Task: estimate the r²SCAN+rVV10 result for BiSnO₂Cl (I4mm).
Answer: unit cell volume 186.1 Å³ and number of formula units Z 2

Task: estimate the r²SCAN result for rock-salt HfC (Fm3̄m).
Answer: unit-cell volume (8 atoms) 100.5 Å³ and volume per atom 12.56 Å³

Task: estimate the GGA-PBE result for AgSe (F4̄3m).
Answer: unit cell volume 212.2 Å³, number of formula units Z 4 and volume per atom 26.52 Å³

Task: estimate the PET-MAD-S 1.6 (machine-learned potential) result for AgInSe₂ (Imma).
Answer: volume of the conventional unit cell (Z = 8) 718.2 Å³

Q: What does r²SCAN give for Pb₄SnS₅ (R3̄m)?
A: The unit-cell volume (hexagonal axes) is 787.2 Å³ and the number of atoms in the cell is 30.

Task: estimate the r²SCAN+D4 result for K₂CuBi (Cmcm).
Answer: cell volume 536.8 Å³ and number of formula units Z 4

Task: estimate the PBEsol, at 300 K with vibrations, on the crystal relaxed again in that result for bcc Fe (Im3̄m).
Answer: cell volume V 21.84 Å³ and number of atoms in the cell 2

Task: estimate the HSE06+D3 result for NbBr₂Cl₂ (Immm).
Answer: unit cell volume (20 atoms) 517.6 Å³ and volume per atom 25.88 Å³

Q: What does GGA-PBEsol give for 9R Cu?
A: The volume of the unit cell (hexagonal axes) is 101.9 Å³ and the number of atoms in the cell is 9.

Task: estimate the HSE result for RbCaBrI₂ (P2₁/m).
Answer: cell volume V 438.4 Å³, number of atoms in the cell 10 and volume per atom 43.84 Å³

Q: What does r²SCAN+D3(BJ) give for C₆H₂₂F₄N₂Sn (P1̄) (remark: doubtful)?
A: The cell volume V is 296.1 Å³ and the number of formula units Z is 1.

Task: estimate the GGA-PBEsol result for Li2TaNbO6 (R3).
Answer: volume of the unit cell (hexagonal axes) 315.2 Å³ and number of formula units Z 3

Q: What does GGA-PBEsol give for In₄B₃P₇ (Imm2)?
A: The volume of the conventional unit cell is 514.4 Å³ and the number of formula units Z is 2.

Task: estimate the r²SCAN+U result for YbMnSi₂O₇ (C2).
Answer: cell volume V (Z = 2) 251.7 Å³ and volume per atom 11.44 Å³

Task: estimate the MACE-MPA-0 (machine-learned potential) result for Ta₂Mo₃ (P4/mmm).
Answer: volume of the unit cell (10 atoms) 166.2 Å³ and volume per atom 16.62 Å³

Task: estimate the PET-OMat-S+D3(BJ) (machine-learned potential) result for MgTe (P6₄22).
Answer: volume of the conventional unit cell 173.7 Å³ and number of formula units Z 3